First-principles data

Compound; Space group; Theory; Interlayer slip barrier per unit area [meV/Å²]; Barrier height for layer gliding (at the higher-barrier gap where there are two) [meV/Å²]
B₂S₃; Cm; vdW-DF3-opt2; 1.32; 1.32
SeTa₂; P4/ncc; r2SCAN+rVV10; 0.91; 0.91
Nb₄PdRh₂Se₁₂; C2/m; r2SCAN+rVV10; 4.57; 4.57
Mn2RhTe6; C2/m; r2SCAN+rVV10; 5.63; 5.63
SrCu; P63/mmc; r2SCAN; 1.28; 1.28